DFT results

formula	space group	theory	net magnetic moment μ [μB/atom]
KZnH3	Pm-3m, #221	r²SCAN	0.0
Os3As2P4	Pnnm, #58	r²SCAN	0.0
platinum ditelluride	P21/c, #14	r2SCAN+D4	0.0
GdNiSb	F-43m	r²SCAN	0.0
half-Heusler LiMgSb	-	HSE06	0.0
HfNbI5	P-1, #2	r2SCAN+D4	0.0
TcNiH2	R-3m, #166	r²SCAN	0.0
LiCuAl2Se4	Pc	r2SCAN+rVV10	0.0